| Crystal | Symmetry | Functional | net magnetization [μ_B/atom] |
|---|---|---|---|
| Gd₂Th₃C | No. 166 | DFT (r2SCAN) | 0.00 |